Calculated properties

[PET-OMat-S (machine-learned potential)] hexagonal Nb4TaC5 (P-6m2): unit cell volume = 117.2 Å³, number of formula units Z = 1, volume per atom = 11.72 Å³
[MACE-MPA-0 (machine-learned potential)] tetragonal LiScO2 (lithium scandate) (I-42d): unit cell volume (Z = 4) = 204.9 Å³, volume per atom = 12.81 Å³
[PET-MAD-S 1.6 (machine-learned potential)] ZnSiN2 (R-3m): unit cell volume (hexagonal axes, 12 atoms) = 102.0 Å³, volume per atom = 8.499 Å³
[r2SCAN+U] monoclinic Mo4Mn3MgO16 (Cm): unit cell volume = 678.7 Å³, number of formula units Z = 2